First-principles data

r²SCAN+rVV10 predicts that MnS5F (space group P1, triclinic) has a ΔE_hull of 227 meV atom⁻¹, an atomisation energy per atom of 3.39 eV per atom, a Fermi-level density of states of 0.18 per eV per atom, a bare Sommerfeld coefficient of 3.01 mJ/(mol K²) and a ρ_calc of 2.71 g cm⁻³.
DFT (r2SCAN) gives Ca2Ni4InSn3 (space group P-4m2) a ΔE_hull of 32 meV atom⁻¹, an atomisation energy per atom of 3.87 eV per atom, a Fermi-level density of states of 0.59 per eV per atom, a bare Sommerfeld coefficient of 13.8 mJ/(mol K²), a ρ_calc of 6.62 g cm⁻³ and a formation enthalpy with spin-orbit coupling of -0.378 eV per atom.
r²SCAN, harmonic predicts that K2Hf3O6(O2) (space group P21/m) has a r2SCAN ratio of the top to the bottom of the first phonon gap (1 if gapless) of 1.08, an E_ZPE (r2SCAN) of 59.8 meV atom⁻¹ and a vib. entropy (298 K, r2SCAN) of 302 J/(mol K).
DFT (r2SCAN) gives AlVGe (space group Fdd2, orthorhombic) a ΔE_hull of 45 meV atom⁻¹, an atomisation energy per atom of 4.30 eV per atom, a Fermi-level density of states of 0.29 per eV per atom, a bare Sommerfeld coefficient of 2.04 mJ/(mol K²) and a ρ_calc of 5.74 g cm⁻³.
r²SCAN+rVV10 predicts that rock-salt praseodymium bismuthide (PrBi) (remark: 4f levels left out) has a ΔE_hull of 0.0 meV atom⁻¹, a Fermi-level density of states of 0.12 per eV per atom, a bare Sommerfeld coefficient of 0.56 mJ/(mol K²), a ρ_calc of 8.38 g cm⁻³ and a formation enthalpy with spin-orbit coupling of -1.204 eV per atom. When PrBi (Fm-3m) is measured, the formation enthalpy is -47.8 kcal/mol (NaCl type).
DFT (r2SCAN) predicts that Sc4Nb2C3Bi3 (space group C2/c, monoclinic) has a ΔE_hull of 152 meV atom⁻¹, an atomisation energy per atom of 5.53 eV per atom, a Fermi-level density of states of 0.44 per eV per atom, a bare Sommerfeld coefficient of 12.6 mJ/(mol K²), a ρ_calc of 7.94 g cm⁻³ and a formation enthalpy with spin-orbit coupling of -0.626 eV per atom.
DFT (r2SCAN) predicts that Ga3AuPd4Ca2 (space group P-4m2, tetragonal) has a ΔE_hull of 94 meV atom⁻¹, an atomisation energy per atom of 3.96 eV per atom, a Fermi-level density of states of 0.36 per eV per atom, a bare Sommerfeld coefficient of 8.6 mJ/(mol K²), a ρ_calc of 8.00 g cm⁻³ and a formation enthalpy with spin-orbit coupling of -0.713 eV per atom.
r²SCAN, quasi-harmonic to first order, at constant pressure, with the electrons' part, if any predicts that Al4Ir8HfSc3 (space group Pm-3m, cubic) has a CP (r²SCAN, T = 300 K) of 376 J/(mol K).
DFT (r2SCAN) predicts that Sc6ON5 (space group C2/m, monoclinic) has a ΔE_hull of 0.0 meV atom⁻¹, an atomisation energy per atom of 6.66 eV per atom, a Fermi-level density of states of 0.13 per eV per atom, a bare Sommerfeld coefficient of 3.8 mJ/(mol K²) and a ρ_calc of 4.37 g cm⁻³.
DFT (r2SCAN) gives magnesiotaaffeite-2N'2S (Al8BeMg3O16) a S_vib at 50 K of 3 J/(mol K), a S_vib at 100 K of 31 J/(mol K), a S_vib at 200 K of 154 J/(mol K), a S_vib at 298 K of 305 J/(mol K), a S_vib at 600 K of 686 J/(mol K) and a S_vib at 1000 K of 1014 J/(mol K).
PBEsol, harmonic predicts that InSbTe3 (space group R3m, rhombohedral) (element: Sb) has an ω_upper/ω_lower for the first phonon band gap (PBEsol, 1 if none) of 1, a PBEsol zero-point energy of 16.5 meV atom⁻¹, a harmonic lattice entropy at 298 K from PBEsol phonons of 244.0 J/(mol K), a mean vibration frequency ⟨ω⟩ of antimony atoms with the PBEsol functional of 91 cm⁻¹, a PBEsol average force constant of antimony of 69 N/m and a 1D u_rms (Sb, 0 K, PBEsol) of 0.0439 Å.
hybrid HSE06, quasi-harmonic to first order, at constant pressure, with the electrons' part, if any predicts that LiMgPdSn-type AlCrVTi has a heat capacity at constant pressure at 300 K by HSE06 of 90.4 J/(mol K).
r²SCAN+rVV10 predicts that tin(II) phosphite (SnHPO3) (space group Cc, monoclinic) has a molar heat capacity at constant volume at 50 K of 24.0 J/(mol K), a molar heat capacity at constant volume at 100 K of 47.4 J/(mol K), a molar heat capacity at constant volume at 200 K of 75.0 J/(mol K), a molar heat capacity at constant volume at 298 K of 92.4 J/(mol K), a molar heat capacity at constant volume at 600 K of 121.8 J/(mol K) and a molar heat capacity at constant volume at 1000 K of 136.2 J/(mol K).
DFT (r2SCAN) gives Au2Nb3 (space group I4/mmm, tetragonal) a S_vib at 50 K of 21.0 J/(mol K), a S_vib at 100 K of 67.0 J/(mol K), a S_vib at 200 K of 138.0 J/(mol K), a S_vib at 298 K of 184.5 J/(mol K), a S_vib at 600 K of 270.0 J/(mol K) and a S_vib at 1000 K of 333.0 J/(mol K).
PBEsol+DMFT gives Ga3ZnTi2 (space group R-3m, rhombohedral) an electronic specific heat coefficient Cel/T of 10.644 mJ/(mol K²).
r²SCAN+rVV10 gives GdCeSbI2 (space group P3m1, trigonal) a ΔE_hull of 2 meV atom⁻¹, an atomisation energy per atom of 4.37 eV per atom, a Fermi-level density of states of 0.45 per eV per atom, a bare Sommerfeld coefficient of 5.35 mJ/(mol K²), a ρ_calc of 6.08 g cm⁻³ and a formation enthalpy with spin-orbit coupling of -1.493 eV per atom.